{"formula": "Ta5SnAs4", "sg": "I41", "case": "element: Sn", "xc": "a learned potential, harmonic, on a structure that the potential relaxed and DFT didn't", "first phononic band gap edge ratio from a machine-learned interatomic potential (upper/lower, 1 when there is no gap)": 1.09, "E_ZP (ML potential) [meV per atom]": 32.5, "vibrational entropy at 298 K by a learned potential [J/(mol K)]": 321, "Sn-projected average phonon frequency ⟨ω⟩ (ML potential) [cm⁻¹]": 182, "rms displacement of Sn along one axis at 298 K from a machine-learned potential [Å]": 0.062}
{"formula": "LiLaS2", "sg": "P3m1", "xc": "a learned potential, harmonic, on a structure that the potential relaxed and DFT didn't", "first phononic band gap edge ratio from a machine-learned interatomic potential (upper/lower, 1 when there is no gap)": 1.22, "E_ZP (ML potential) [meV per atom]": 36.8, "vibrational entropy at 298 K by a learned potential [J/(mol K)]": 122.4}
{"formula": "NaAlSi3O8", "sg": "P21", "case": "element: Na", "lab value": "NaAlSi3O8 (low albite, P-1): standard entropy 50.2 cal/(mol K) (298 K)", "xc": "a learned potential, harmonic, on a structure that the potential relaxed and DFT didn't", "first phononic band gap edge ratio from a machine-learned interatomic potential (upper/lower, 1 when there is no gap)": 1.14, "E_ZP (ML potential) [meV per atom]": 97.3, "vibrational entropy at 298 K by a learned potential [J/(mol K)]": 199, "Na-projected average phonon frequency ⟨ω⟩ (ML potential) [cm⁻¹]": 161, "rms displacement of Na along one axis at 298 K from a machine-learned potential [Å]": 0.158}
{"formula": "GaAl2", "sg": "R-3m, #166", "xc": "a learned potential, harmonic, on a structure that the potential relaxed and DFT didn't", "first phononic band gap edge ratio from a machine-learned interatomic potential (upper/lower, 1 when there is no gap)": 1, "E_ZP (ML potential) [meV per atom]": 31.8, "vibrational entropy at 298 K by a learned potential [J/(mol K)]": 100.2}
{"formula": "HfSiS", "sg": "P4/nmm, #129", "case": "element: Si", "xc": "a learned potential, harmonic, on a structure that the potential relaxed and DFT didn't", "first phononic band gap edge ratio from a machine-learned interatomic potential (upper/lower, 1 when there is no gap)": 1.22, "E_ZP (ML potential) [meV per atom]": 46.7, "vibrational entropy at 298 K by a learned potential [J/(mol K)]": 72.9, "Si-projected average phonon frequency ⟨ω⟩ (ML potential) [cm⁻¹]": 320, "rms displacement of Si along one axis at 298 K from a machine-learned potential [Å]": 0.063}
{"formula": "CuBe2InTe4", "sg": "I-4, #82", "xc": "a learned potential, harmonic, on a structure that the potential relaxed and DFT didn't", "first phononic band gap edge ratio from a machine-learned interatomic potential (upper/lower, 1 when there is no gap)": 2.16, "E_ZP (ML potential) [meV per atom]": 37.4, "vibrational entropy at 298 K by a learned potential [J/(mol K)]": 273.6}
{"formula": "Mg2InNbO6", "sg": "R3, #146", "xc": "a learned potential, harmonic, on a structure that the potential relaxed and DFT didn't", "first phononic band gap edge ratio from a machine-learned interatomic potential (upper/lower, 1 when there is no gap)": 1.08, "E_ZP (ML potential) [meV per atom]": 70.8, "vibrational entropy at 298 K by a learned potential [J/(mol K)]": 168}
{"formula": "orthorhombic YCrO3", "case": "element: Cr", "xc": "PET-OMat, harmonic (on a structure that the potential relaxed and DFT didn't)", "first phononic band gap edge ratio from a machine-learned interatomic potential (upper/lower, 1 when there is no gap)": 1, "E_ZP (ML potential) [meV per atom]": 65.6, "vibrational entropy at 298 K by a learned potential [J/(mol K)]": 90.0, "lattice specific heat C_v at 298 K (harmonic phonons, ML potential) [J/(mol K)]": 96.5, "Cr-projected average phonon frequency ⟨ω⟩ (ML potential) [cm⁻¹]": 316, "rms displacement of Cr along one axis at 298 K from a machine-learned potential [Å]": 0.054}
{"formula": "LaRu4Sn2", "sg": "I4/mcm, #140", "case": "element: Sn", "xc": "PET-MAD, harmonic, on a structure that the potential relaxed and DFT didn't", "first phononic band gap edge ratio from a machine-learned interatomic potential (upper/lower, 1 when there is no gap)": 1.03, "E_ZP (ML potential) [meV per atom]": 25.0, "vibrational entropy at 298 K by a learned potential [J/(mol K)]": 274.4, "Sn-projected average phonon frequency ⟨ω⟩ (ML potential) [cm⁻¹]": 135, "mean force constant of Sn from a machine-learned potential [N/m]": 161, "rms displacement of Sn along one axis at 0 K from a machine-learned potential [Å]": 0.038}
{"formula": "NaAlSiO4", "sg": "I-4, #82", "lab value": "NaAlSiO4 (nepheline, P63): standard entropy 29.6 cal/(mol K) (298 K)", "xc": "a learned potential, harmonic, on a structure that the potential relaxed and DFT didn't", "first phononic band gap edge ratio from a machine-learned interatomic potential (upper/lower, 1 when there is no gap)": 1.02, "E_ZP (ML potential) [meV per atom]": 88.9, "vibrational entropy at 298 K by a learned potential [J/(mol K)]": 117.6}
{"formula": "Sr2IrSi5", "sg": "Amm2", "xc": "PET-MAD, harmonic (on a structure that the potential relaxed and DFT didn't)", "first phononic band gap edge ratio from a machine-learned interatomic potential (upper/lower, 1 when there is no gap)": 1.07, "E_ZP (ML potential) [meV per atom]": 37.6, "vibrational entropy at 298 K by a learned potential [J/(mol K)]": 237.6, "lattice specific heat C_v at 298 K (harmonic phonons, ML potential) [J/(mol K)]": 181.6}
{"formula": "Na3VO4", "sg": "R3c, #161", "lab value": "Na3VO4 (phase not stated): standard entropy 190 J/(mol K) (298 K)", "xc": "a learned potential, harmonic, on a structure that the potential relaxed and DFT didn't", "first phononic band gap edge ratio from a machine-learned interatomic potential (upper/lower, 1 when there is no gap)": 1.18, "E_ZP (ML potential) [meV per atom]": 61.2, "vibrational entropy at 298 K by a learned potential [J/(mol K)]": 183.2}
{"formula": "Ba3In2N4", "sg": "Pnna, #52", "xc": "a learned potential, harmonic, on a structure that the potential relaxed and DFT didn't", "first phononic band gap edge ratio from a machine-learned interatomic potential (upper/lower, 1 when there is no gap)": 1.03, "E_ZP (ML potential) [meV per atom]": 42.7, "vibrational entropy at 298 K by a learned potential [J/(mol K)]": 280.8}
{"formula": "Mn5O8", "sg": "C2/m, #12", "xc": "a learned potential, harmonic, on a structure that the potential relaxed and DFT didn't", "first phononic band gap edge ratio from a machine-learned interatomic potential (upper/lower, 1 when there is no gap)": 1, "E_ZP (ML potential) [meV per atom]": 73.6, "vibrational entropy at 298 K by a learned potential [J/(mol K)]": 205}
{"formula": "Pr4Sc3Rh5O18", "sg": "P2_1/c, #14", "xc": "a learned potential, harmonic, on a structure that the potential relaxed and DFT didn't", "first phononic band gap edge ratio from a machine-learned interatomic potential (upper/lower, 1 when there is no gap)": 1, "E_ZP (ML potential) [meV per atom]": 65.8, "vibrational entropy at 298 K by a learned potential [J/(mol K)]": 585}
{"formula": "TaGeB", "sg": "Cmcm, #63", "case": "element: Ge", "xc": "PET-OMAD, harmonic (on a structure that the potential relaxed and DFT didn't)", "first phononic band gap edge ratio from a machine-learned interatomic potential (upper/lower, 1 when there is no gap)": 1.51, "E_ZP (ML potential) [meV per atom]": 53.1, "vibrational entropy at 298 K by a learned potential [J/(mol K)]": 75.3, "lattice specific heat C_v at 298 K (harmonic phonons, ML potential) [J/(mol K)]": 62.1, "Ge-projected average phonon frequency ⟨ω⟩ (ML potential) [cm⁻¹]": 173, "rms displacement of Ge along one axis at 298 K from a machine-learned potential [Å]": 0.068}